Task: estimate the optB86b-vdW result for orthorhombic Ga2Ir2NiSiTi3 (Amm2) (remark: doubtful: it includes the strain energy of another functional's geometry).
Answer: energy of mixing ΔE_mix (reference states: Ti3Ir2NiGa3 and Ti3Ir2NiSi3, both in space group P-62m) -19.52 meV per atom